Crystal & Symmetry & Method & Remark & Result \\
\hline
Zr₆Sb₂N & Amm2, no. 38 & r2SCAN & - & magnetic moment per formula unit 0.87 μB \\
Pd₂PrAs₂ & I4/mmm, no. 139 & r2SCAN & 4f moments left out & magnetic moment 0.00 μB/formula unit \\